First-principles data

La$_7$Sn (Fm$\bar{3}$m) by r²SCAN → DOS(E$_F$) (with SOC) 1.22 per eV per atom
Y2AuO4 (I4/mmm) by r²SCAN → DOS(E$_F$) (with SOC) 0.06 per eV per atom
LaAgSn (P63mc) by r²SCAN → DOS(E$_F$) (with SOC) 0.08 per eV per atom
La$_3$IrAu (P$\bar{1}$) by r²SCAN → DOS(E$_F$) (with SOC) 0.77 per eV per atom
Na2PaHfTe4 (P2/m) by r2SCAN+rVV10 → DOS(E$_F$) (with SOC) 0.46 per eV per atom
IrCuZn$_2$ (I4/mmm) by r²SCAN → DOS(E$_F$) (with SOC) 0.27 per eV per atom, cohesive energy including spin-orbit coupling 3.50 eV per atom
Ca$_2$Mg$_3$Au$_9$ (C222) by r²SCAN → DOS(E$_F$) (with SOC) 0.26 per eV per atom
LaPtSn (P$\bar{6}$2m) by r²SCAN → DOS(E$_F$) (with SOC) 0.27 per eV per atom
La$_2$RhPt$_3$P$_4$ (P$\bar{4}$m2) by r²SCAN → DOS(E$_F$) (with SOC) 0.39 per eV per atom, cohesive energy including spin-orbit coupling 5.34 eV per atom
SrAu3Ga4 (P4/mmm) by r²SCAN → DOS(E$_F$) (with SOC) 0.34 per eV per atom
Ca$_3$In$_3$SnBi$_2$ (P$\bar{6}$2m) by r2SCAN+rVV10 → DOS(E$_F$) (with SOC) 0.45 per eV per atom
Pd$_6$PtZn$_2$ (P4$_2$/mnm) by r²SCAN → DOS(E$_F$) (with SOC) 0.97 per eV per atom